At the r²SCAN+rVV10 level, the point defect V$_{\mathrm{O}}$ (q = 0) (site 2 of 5) in FH$_4$MnO$_5$P (space group #2) (24-atom cell) shows a net spin moment of the cell of 10 μB and a largest spin moment on one atom of 4.367 μB. According to r2SCAN meta-GGA, the point defect S$_{\mathrm{Cl}}$ (next to 1 V) in Cl$_3$FK$_2$V (space group #71) (1 in 15) (remark: not the ground state) has a net spin moment of the cell of 14 μB and a largest spin moment on one atom of 2.363 μB. At the r²SCAN+rVV10 level, the point defect Sn$_{\mathrm{Bi}}$ in BiCs$_2$Li (space group #63) (1 in 8) shows a net spin moment of the cell of 1 μB and a largest spin moment on one atom of 0.240 μB. At the r²SCAN+D3(BJ)-ATM level, the point defect N$_{\mathrm{O}}$ (next to 2 Si) in O$_7$Si$_2$V$_2$ (space group #227) (1 in 28) shows a net spin moment of the cell of 15 μB and a largest spin moment on one atom of 1.571 μB. At the r2SCAN meta-GGA level, In substituting for Zn in FeZnO3 (space group R-3) (1 in 8) shows a net spin moment of the cell of 33 μB. According to r2SCAN meta-GGA, the point defect Hf$_{\mathrm{Sc}}$ (site 2 of 2) in O$_6$Sc$_2$TiV (space group #146) (25% Hf) (remark: not the ground state; doubtful: the run may have ended in a false, metastable or unconverged electronic or spin state) has a net spin moment of the cell of 7 μB. According to r2SCAN meta-GGA, the point defect Cl$_{\mathrm{S}}$ (next to 1 Hg and 3 Zn) in Cd$_2$HgS$_6$Zn$_3$ (space group #156) (1 in 18) (remark: doubtful: the moment doesn't fit the electron count, so bands are partly filled on this k-mesh) has a net spin moment of the cell of 0.556 μB and a largest spin moment on one atom of 0.041 μB. At the DFT (PBEsol) level, the point defect V$_{\mathrm{Ge}}$ (q = 0) (site 1 of 2) in Ge$_2$LuO$_8$Ta (space group #82) (24-atom cell) shows a net spin moment of the cell of 4 μB and a largest spin moment on one atom of 0.647 μB. According to DFT (PBEsol), the point defect Cr$_{\mathrm{Sn}}$ in kesterite CZTSe (space group #82) (12.5% Cr) has a net spin moment of the cell of 1.998 μB and a largest spin moment on one atom of 2.389 μB. According to DFT-LDA, Sb substituting for Se (site 4 of 4) in Zr3S2Se4 (space group P3m1) (1 in 16) (remark: doubtful: the moment doesn't fit the electron count, so bands are partly filled on this k-mesh) has a net spin moment of the cell of 0.548 μB and a largest spin moment on one atom of 0.101 μB. At the r2SCAN meta-GGA level, the point defect V$_{\mathrm{U}}$ (q = 0) in uranium oxyselenide (UOSe) (space group #129) (24-atom cell) shows a net spin moment of the cell of 10.01 μB and a largest spin moment on one atom of 1.659 μB. According to DFT (PBEsol), Ga substituting for Zn in ZnTe (space group P6422) (1 in 12) (remark: doubtful) has a net spin moment of the cell of 0.211 μB and a largest spin moment on one atom of 0.038 μB.